Simulation summary

Formula & Symmetry & Case & Theory & Remark & Result \\
\hline
TaVO4 & P2_1/c & - & HSE06 & - & size of the largest magnetic moment inside any vanadium atomic sphere 1.56 μB \\
C28H26N4O10S2 & P-1 & - & r2SCAN+rVV10 & - & electric field gradient Vzz at S 16.0 ×10²¹ V/m²; EFG asymmetry (S) 0.70; magnitude of e²qQ/h at the S site 26.8 MHz; highest S NQR frequency 14.4 MHz \\
Cu2ZrSeS2 & C2/m & - & r2SCAN with spin–orbit coupling & The undoped crystal's own electrons and holes change the coefficient by 10 μV/K or more up to 10¹⁸ per cm³ at 600 K and up to 10¹⁹ at 900 K, and the second set's often at heavier doping and lower temperature too. Those values hang on the gap, and on giving electrons and holes the same relaxation time. r2SCAN usually makes a gap too narrow. HSE06 gives these bands a gap of 1.23 eV & intrinsic Seebeck coefficient along the direction of highest electrical conductivity at 900 K -138 uV/K; S (undoped, second-best conducting axis, 600 K) -30 uV/K; zero-doping Seebeck coefficient at 600 K in the third most conductive principal direction 182 uV/K; zero-doping Seebeck coefficient at 900 K in the third most conductive principal direction 137 uV/K \\
La5InAl5 & P-6m2 & - & r2SCAN & - & unscreened plasma energy ħω_pl 2.1 eV; rms Fermi velocity √⟨v_F²⟩ 0.28 ×10⁶ m/s; D(EF) including both spins 0.60 per eV per atom; electron–phonon coupling constant λ 0.49; electron–phonon transport coupling constant λtr 0.51; energy below which phonons contribute 50% of the transport coupling constant λtr 10 meV \\
InSiS3 & C2/m & hole carriers & r2SCAN with spin–orbit coupling & - & highest power factor normalised by the relaxation time at room temperature 15 ×10¹⁰ W/(m K² s); highest power factor normalised by the relaxation time at 600 K 23 ×10¹⁰ W/(m K² s); highest power factor normalised by the relaxation time at 900 K 28 ×10¹⁰ W/(m K² s) \\
BaSrTi2O6 (100) [I4mm] [perovskite (110)]/Si (110) [Fd-3m], coincidence cell 2 & - & - & r2SCAN+rVV10 & - & interface separation energy 1.82 J/m^2; shortest nearest-neighbor distance across the interface 1.70 Å; interface dipole -1.38 eV \\
Mn2ZrGe4O12 & P4/nbm & - & r2SCAN+U & - & magnitude of e²qQ/h at the Zr site 29.4 MHz; highest Zr NQR frequency 8.81 MHz; electric field gradient Vzz at Ge -7.89 ×10²¹ V/m²; EFG asymmetry (Ge) 0.51; magnitude of e²qQ/h at the Ge site 37.4 MHz; highest Ge NQR frequency 6.10 MHz \\
Hf2Pd2AlBi & I-42d & hole carriers & r2SCAN with spin–orbit coupling & The undoped crystal's own electrons and holes change the coefficient by 10 μV/K or more up to 10¹⁹ per cm³ at 600 K and up to 10²⁰ at 900 K, and the second set's often at heavier doping and lower temperature too. Those values, of which some even have their sign reversed, hang on the gap, and on giving electrons and holes the same relaxation time. HSE06 gives these bands a gap of 0.56 eV & highest power factor normalised by the relaxation time at room temperature 18 ×10¹⁰ W/(m K² s); highest power factor normalised by the relaxation time at 600 K 40 ×10¹⁰ W/(m K² s); highest power factor normalised by the relaxation time at 900 K 52 ×10¹⁰ W/(m K² s) \\
CsGaSe3 & P2_1/c & Sb_Se center, Wyck. 4e, frac. coords [0.05, 0.68, 0.86] & r2SCAN+rVV10 with HSE06 band edges & further charges may be stable & emission FWHM at room temperature for electron capture in charge state 0 0.55 eV \\
KSb2 & C2/m & electrons & r2SCAN with spin–orbit coupling & The undoped crystal's own electrons and holes change the coefficient by 10 μV/K or more up to 10¹⁸ per cm³ at 600 K and up to 10¹⁹ at 900 K, and the second set's often at heavier doping and lower temperature too. Those values hang on the gap, and on giving electrons and holes the same relaxation time. r2SCAN usually makes a gap too narrow. HSE06 gives these bands a gap of 0.64 eV & Seebeck coefficient (1e+18 cm⁻³ doping, 600 K) -323 uV/K; Seebeck coefficient (1e+19 cm⁻³ doping, 600 K) -264 uV/K; Seebeck coefficient (1e+20 cm⁻³ doping, 600 K) -136 uV/K; Seebeck coefficient (1e+21 cm⁻³ doping, 600 K) -61 uV/K \\
W6SnPb & Pm-3 & 1 + 1 superlattice & optPBE-vdW & - & density of states within about 0.4 eV of the Fermi energy 0.576 states/eV per atom; G_Hill 88.40 GPa; modulus of elasticity (Hill average) 235.0 GPa; maximum zone-centre phonon frequency ω_max of the modelled cell 199.9 cm^-1; isotropic Poisson ratio (VRH) 0.329; longitudinal sound velocity vl (polycrystalline) 4.520 km/s \\
PbCdSe2 & P3m1 & - & r2SCAN & - & CBM effective mass 0.37 mₑ \\
Cd4BeSe5 & I-4 & V_Be center, growth conditions giving the lowest defect formation energy & r2SCAN+rVV10 with HSE06 band edges & further charges may be stable & formation energy at the VBM for charge state +2 1.62 eV; formation energy at the VBM for charge state 0 2.21 eV; formation energy at the VBM for charge state -1 2.54 eV; formation energy at the VBM for charge state -2 3.48 eV \\
double perovskite Ba2InSbO6 & - & T = 600 K & r2SCAN & - & lattice thermal conductivity 2.5 W/m·K; κL (isotopically pure) 2.5 W/m·K; lattice thermal conductivity at a crystallite size of 100 nm 2.3 W/m·K; lattice thermal diffusivity 0.92 mm²/s; ρc_v 2.75 MJ/(m³ K); heat-capacity-weighted mean anharmonic linewidth relative to frequency (%) 6.6 \\
Pd3Au2Ga2 & C2/m & under uniaxial strain of -3% in the [001] direction, other dimensions fixed & r2SCAN & - & density of states within about 0.2 eV of the Fermi energy 0.317 states/eV per atom; ΔE vs. the undeformed cell 6.790 meV atom⁻¹; uniaxial normal stress (compression negative) -5.176 GPa \\
LiNbO2 & R3m & electrons & HSE06 with spin–orbit coupling & - & highest power factor normalised by the relaxation time at room temperature 22 ×10¹⁰ W/(m K² s); highest power factor normalised by the relaxation time at 600 K 50 ×10¹⁰ W/(m K² s); highest power factor normalised by the relaxation time at 900 K 74 ×10¹⁰ W/(m K² s) \\
zinc-blende copper(I) chloride & - & - & r2SCAN & - & avg. Bader charge (Cu) 0.65 e; avg. Bader charge (Cl) -0.65 e \\
Y8CoSn2 & C2/m & - & r2SCAN & - & Y 4d contribution to N(EF) in states per eV per Y atom 0.57; Co 3d contribution to N(EF) in states per eV per Co atom 0.11; Sn 5s contribution to N(EF) in states per eV per Sn atom 0.011; Sn 5p contribution to N(EF) in states per eV per Sn atom 0.19 \\
C12H10Cl2N2 & P-1 & - & r2SCAN+rVV10 & - & minimum carbon–hydrogen bond distance d_min 1.08 Å; minimum carbon–nitrogen bond distance d_min 1.31 Å; C–C nearest-neighbor distance 1.37 Å; minimum carbon–chlorine bond distance d_min 1.73 Å \\
ordered Ge0.25Si0.75 & Cc & under uniaxial strain of +3% in the [100] direction, other dimensions fixed & MS-B86bl & - & density of states within about 0.2 eV of the Fermi energy 0.037 states/eV per atom \\
Ti(CO3)2 (titanium(IV) carbonate) & P2_1/c & (001)-oriented surface, top layer a half layer of O, then C, 2 O, Ti, 2 O, C and 2 O & r2SCAN & - & energy of filled surface states above the top of the valence band 0.80 eV; azimuthally averaged tensile surface stress -0.1 N/m \\
BaNi3FeO8 & C2/m & - & r2SCAN+U and PBEsol+U & - & static dielectric constant ε0 12.8 \\
Ti2MoAl2 & C2/m & - & r2SCAN & - & CIELAB lightness 80; redness (a*) 1; CIELAB b* 2; chroma C* 2 \\
Fr4CrPo4 & I-42m & - & r2SCAN+rVV10 & - & average Bader volume of Fr 48.9 Å3; average Bader volume of Cr 15.0 Å3; average Bader volume of Po 63.4 Å3 \\